r2SCAN+rVV10 gives La2YZrAs4 (P2/m) an abs. cross section per particle volume (small sphere in water, 400–700 nm) of 12 μm²/μm³ and an abs. cross section per particle volume (small sphere in water, 700–1350 nm) of 4.9 μm²/μm³.